r2SCAN+rVV10 gives amorphous SiCN:H (70 at.% Si, 13 at.% C, 5 at.% N and 12 at.% H, mass density 2.350 g cm⁻³) (remark: a learned potential made the glass) a Young's modulus of 126.804 GPa, a mean nearest-neighbour bond distance of 2.180 Å, a formation energy of 0.130 eV atom⁻¹ and a P of -1.116 GPa. r2SCAN+rVV10 shifted to the HSE06 gap gives K₂PdBr₂Cl₄ (I4/mmm, no. 139) a RI at 589 nm (polarization ⊥ c) of 2.41 and a c-axis refractive index at 589 nm of 2.84.